Er₅Rh₄Ge₁₀ (space group P4/mbm)
functional: r2SCAN
E_hull: 0.0 meV per atom
N(EF): 0.34 per eV per atom
unenhanced Sommerfeld coefficient γ: 15.2 mJ/(mol K²)
ρ: 9.24 g/cm³

Cr₃S₄ (space group R3̄)
functional: PBEsol+DMFT
γ: 15.330 mJ/(mol K²)

AgPb2NpO8 (space group C2/m)
functional: r2SCAN
E_hull: 58 meV per atom
cohesion energy: 4.43 eV atom⁻¹
N(EF): 0.10 per eV per atom
unenhanced Sommerfeld coefficient γ: 2.8 mJ/(mol K²)
ρ: 8.54 g/cm³
SOC-corrected formation energy: -1.447 eV atom⁻¹

Y₅P₄Te (space group Immm)
functional: r2SCAN
E_hull: 35 meV per atom
cohesion energy: 5.47 eV atom⁻¹
N(EF): 0.19 per eV per atom
unenhanced Sommerfeld coefficient γ: 4.4 mJ/(mol K²)
ρ: 4.79 g/cm³
SOC-corrected formation energy: -1.827 eV atom⁻¹

Au₃AlBi (space group P1̄)
functional: r2SCAN
E_hull: 100 meV per atom
cohesion energy: 3.33 eV atom⁻¹
N(EF): 0.29 per eV per atom
unenhanced Sommerfeld coefficient γ: 3.45 mJ/(mol K²)
ρ: 13.05 g/cm³
SOC-corrected formation energy: -0.097 eV atom⁻¹

Ba₂CaTe₂ (space group P4/mbm)
functional: r2SCAN+rVV10
E_hull: 71 meV per atom
cohesion energy: 3.95 eV atom⁻¹
N(EF): 0.14 per eV per atom
unenhanced Sommerfeld coefficient γ: 1.70 mJ/(mol K²)
ρ: 4.96 g/cm³
SOC-corrected formation energy: -1.614 eV atom⁻¹

AgGa6Al12 (space group R-3)
functional: r2SCAN
E_hull: 119 meV per atom
cohesion energy: 3.20 eV atom⁻¹
N(EF): 0.37 per eV per atom
unenhanced Sommerfeld coefficient γ: 16.5 mJ/(mol K²)
ρ: 4.26 g/cm³

BaGa₄Sb₂O₁₂ (space group I4/m)
functional: r2SCAN
vibrational entropy S_vib at T = 50 K: 23 J/(mol K)
vibrational entropy S_vib at T = 100 K: 82 J/(mol K)
vibrational entropy S_vib at T = 200 K: 220 J/(mol K)
vibrational entropy S_vib at T = 298 K: 344 J/(mol K)
vibrational entropy S_vib at T = 600 K: 623 J/(mol K)
vibrational entropy S_vib at T = 1000 K: 853 J/(mol K)